Ra2ZnTeO6 (space group No. 225) | HSE06 | computed least direct gap: 2.38 eV | computed band gap with spin-orbit coupling: 2.37 eV | density: 8.71 g/cm³ | energy above competing phases: 5 meV/atom
Ce3PdPt2InSn2 (space group Amm2) | r²SCAN | volume: 23.2 Å³ per atom
Bi4Ge3O12 (space group No. 220), V(Ge) center | r2SCAN with HSE06 band edges | unpaired electrons (charge -4): 0.00
Sr4As2O (space group No. 11) | r²SCAN | r2SCAN gap without the coupling: 0.69 eV
Ge5As2Te8 (space group No. 164) | r2SCAN+rVV10 | states at Fermi level with spin-orbit coupling: 0.006 per eV per atom
ZrSiO4 (space group I41/amd) | HSE06 | computed band gap: 6.47 eV [measured: band gap = 6.5 eV (body-centred tetragonal, approximate)]
Zn2In (space group No. 194) | r²SCAN | energy of formation: 0.07 eV per atom
CaLaCrVO6 (space group No. 7) | r2SCAN+U | shear modulus: 97.0 GPa | Young's modulus: 249 GPa | Poisson ratio: 0.28 | density: 5.55 g/cm³ | hydrostatic bulk modulus: 190 GPa | universal anisotropy index: 0.06
BaGe4O9 (space group P321), C on O's site, site 6g at 0.25 0.51 0.33, in the growth that favours it most | r2SCAN with HSE06 band edges (remark: further charges may be stable; The perfect crystal gains by a distortion that a defect or a carrier set off in another calculation, so it is probably unstable at 0 K, and these numbers are for the undistorted form) | formation energy with Fermi level at valence band top (charge 0): 3.84 eV | formation energy with Fermi level at valence band top (charge -1): 7.86 eV
Pd2Se3 (space group Cmcm) | r2SCAN+rVV10 | bulk modulus: 34 GPa
CsNaPtP2 (space group No. 63) | r2SCAN+rVV10 | mean Bader charge (Cs): 0.72 e | mean Bader charge (Na): 0.84 e | mean Bader charge (Pt): -0.47 e | mean Bader charge (P): -0.54 e
Ca2MnIr3 (space group No. 166) | r²SCAN | quadrupole coupling size (Mn): 61.9 MHz | highest NQR line (Mn): 18.5 MHz
Ba2ScCl7 (space group No. 4) | r2SCAN+rVV10 | computed least direct gap: 3.94 eV
Ba2Ge2AsP3 (space group No. 5), +0.8% uniaxial strain along [001] | HSE06 | computed smallest direct gap: 1.401 eV | energy relative to the unstrained cell: 0.398 meV/atom | uniaxial stress, positive in tension: 0.635 GPa
C24H12 (space group P21/c) | r2SCAN+rVV10 | energy above hull: 115 meV/atom | cohesive energy: 5.91 eV/atom | density: 1.47 g/cm³
TaIrS4 (space group No. 31) | r2SCAN+SOC | valence spin splitting: 1 meV | conduction spin splitting: 10 meV | conduction spin splitting coefficient α: 0.14 eV Å
V6PtAs (space group No. 200) | r²SCAN | computed band gap with spin-orbit coupling: 0.00 eV
BiTeO4 (space group C2), neutral Te vacancy, site 4c at 0.23 0.63 0.64, Te-rich | r²SCAN | change of net moment: 0.0 μB
Ni2Rh2Zn3 (space group C2/m) | r²SCAN | states at the Fermi level: 0.61 per eV per atom
GeSiC (space group Cm), neutral Si vacancy (next to 2 C), 36-atom cell | r2SCAN+SOC | density of states within about 0.4 eV of the Fermi level: 0.176 states/eV per atom
MgCdS2 (space group No. 166) | r²SCAN | field gradient Vzz (Mg): 0.116 ×10²¹ V/m² | field gradient's asymmetry (Mg): 0.00 | quadrupole coupling size (Mg): 0.556 MHz | highest NQR line (Mg): 0.167 MHz | field gradient Vzz (Cd): -0.81 ×10²¹ V/m² | field gradient's asymmetry (Cd): 0.00
Mg2HfO4 (space group No. 12), V(Mg) center, in the growth that favours it most | r2SCAN with HSE06 band edges | formation energy with Fermi level in mid gap: 1.40 eV
LiV8O12 (space group No. 9) | r2SCAN+U | bulk modulus: 164 GPa
C16H12Cl2CoN8 (space group P-1) | r2SCAN+rVV10 | electron mass (at 16° from [111]): 4.1 m_e | electron mass (at 10° from [1−11]): 6.5 m_e | electron mass (at 15° from [10−1]): 24 m_e